Simulation summary

| crystal | space group | theory | largest atom-resolved magnetic moment [μB] | magnetisation μ0M [T] | energy by which FM order is favored over the best competing order [meV per magnetic atom] |
|---|---|---|---|---|---|
| Ba₂CrNbO₆ | #166 | r2SCAN meta-GGA | 2.30 | 0.00 | -25 |